Simulation summary

## K3LiU2Te6 in C2/m
r2SCAN+rVV10 results
convex hull distance ΔE_hull: 8 meV atom⁻¹
E_coh per atom: 3.81 eV/atom
density of states at the Fermi level: 0.21 per eV per atom
bare Sommerfeld coefficient: 6.1 mJ/(mol K²)
ρ_calc: 5.38 g/cm³
SOC-corrected formation energy: -1.207 eV/atom